Within r²SCAN, Co₃GaMo₂ (P6₃/mmc, no. 194) is found to have a unit cell volume (Z = 2) of 153.7 Å³ and a volume per atom of 12.81 Å³. Within CHGNet 0.3.0+D3(BJ) (machine-learned potential), Mg₂N₂Sr (P3̄m1, no. 164) is found to have a volume of the unit cell of 70.28 Å³ and a number of formula units Z of 1. calcium metaniobate (Pbcn, no. 60) was studied in HSE, where its unit-cell volume (36 atoms) equals 453.6 Å³. Within HSEsol, Be₂GaGe₂N₅ (Cmc2₁, no. 36) is found to have a conventional cell volume (Z = 4) of 377.6 Å³. Within r²SCAN, NiO₃Rb₃ (Imm2, no. 44) is found to have a unit-cell volume (14 atoms) of 325.6 Å³ and a volume per atom of 23.26 Å³. Ti3V3C4Si2 (P3m1) was studied in SevenNet-l3i5 (machine-learned potential), where its volume of the unit cell equals 135.2 Å³ and its number of atoms in the cell equals 12. CdIn₄Mg₄Zn₃ (P4̄3m, no. 215) was studied in HSE, where its cell volume equals 275.9 Å³ and its number of formula units Z equals 1. B1 aluminium nitride was studied in r²SCAN, where its volume of the conventional unit cell equals 66.19 Å³ and its number of atoms in the cell equals 8. Within r²SCAN, Ba₂HfS₂Te₂ (I4/mmm, no. 139) (remark: doubtful) is found to have a unit cell volume of 439.7 Å³ and a number of atoms in the cell of 14. Within r²SCAN, dhcp aluminium (P6₃/mmc, no. 194) is found to have a volume of the unit cell of 63.67 Å³ and a number of atoms in the cell of 4. Ba₄F₂₃Nb₃ (Cc, no. 9) was studied in r²SCAN, where its volume of the conventional unit cell equals 1783 Å³, its number of atoms in the cell equals 120 and its volume per atom equals 14.86 Å³. Within HSE, BBaO₃ (P1, no. 1) is found to have a volume of the unit cell of 159.2 Å³ and a number of formula units Z of 2. Hf2NbB6 (P6/mmm) was studied in WC, where its unit cell volume equals 85.85 Å³ and its number of atoms in the cell equals 9. Within SevenNet-0 (machine-learned potential), LiRhSc₂ (Fm3̄m, no. 225) is found to have a volume of the unit cell (Z = 4) of 284.4 Å³. V2Ru3Be (P-3m1) was studied in r²SCAN, where its cell volume V equals 75.12 Å³ and its number of atoms in the cell equals 6. Within r2SCAN+rVV10, SbAs3Se6 (P-1) is found to have a cell volume of 538.2 Å³ and a number of formula units Z of 2. In6TeO12 (R-3) was studied in HSE, where its unit-cell volume (hexagonal axes) equals 698.8 Å³ and its number of atoms in the cell equals 57. Al₆Hf₂Ta₃ (Cmmm, no. 65) was studied in r²SCAN, where its unit cell volume (Z = 2) equals 376.3 Å³. Mg4RhAg (P4/mmm) was studied in PET-OMAD-S (machine-learned potential), where its conventional cell volume equals 106.3 Å³, its number of formula units Z equals 1 and its volume per atom equals 17.72 Å³. L10 FeNi (P4/mmm, no. 123) was studied in GGA-PBEsol, where its unit cell volume equals 21.51 Å³ and its number of atoms in the cell equals 2. Pb3CdSSe3 (R3m) was studied in GGA-PBEsol, where its volume of the conventional unit cell (hexagonal axes) equals 625.4 Å³, its number of atoms in the cell equals 24 and its volume per atom equals 26.06 Å³. Cd₂MgSe₄Zn (P3m1, no. 156) was studied in LDA, where its volume of the unit cell (8 atoms) equals 205.4 Å³. Within BEEF-vdW, CdGe₂PdY (I4̄m2, no. 119) is found to have a cell volume V of 202.2 Å³ and a number of atoms in the cell of 10. YbPb (P4/mmm) was studied in MACE-MPA-0 (machine-learned potential), where its volume of the unit cell equals 59.95 Å³ and its number of atoms in the cell equals 2. FeMnTa₂ (P4/mmm, no. 123) was studied in MACE-MPA-0 (machine-learned potential), where its cell volume V (4 atoms) equals 57.07 Å³. Br₆Cr₂Tl (P3̄1m, no. 162) was studied in r2SCAN+U+rVV10, where its cell volume (9 atoms) equals 275.5 Å³. rhombohedral indium(II) selenide was studied in r2SCAN+rVV10, where its unit cell volume (hexagonal axes) equals 353.4 Å³, its number of atoms in the cell equals 12 and its volume per atom equals 29.45 Å³. Within r2SCAN+D3(BJ), Bi₃S₃Se₂ (I4/mmm, no. 139) (remark: doubtful: this method may have relaxed the cell to another structure than the given one) is found to have a unit cell volume of 832.2 Å³, a number of atoms in the cell of 32 and a volume per atom of 26.01 Å³. GaSe₃Y (P3m1, no. 156) was studied in r2SCAN+D3(BJ), where its conventional cell volume (Z = 1) equals 132.4 Å³. Cd₂HgSSe₂ (I4̄m2, no. 119) was studied in Stillinger-Weber (force field), where its cell volume V (12 atoms) equals 322.3 Å³. Hf₆TiZr₂ (Amm2, no. 38) was studied in OFR2, where its unit cell volume equals 380.8 Å³, its number of atoms in the cell equals 18 and its volume per atom equals 21.15 Å³. HgPb₂Se₃ (Immm, no. 71) was studied in GGA-PBEsol, where its unit cell volume (12 atoms) equals 318.7 Å³.